Calculated properties

LiCuI2 (No. 31) was studied in PET-OMAD-S (machine-learned potential), where its unit cell volume (8 atoms) equals 230.1 Å³.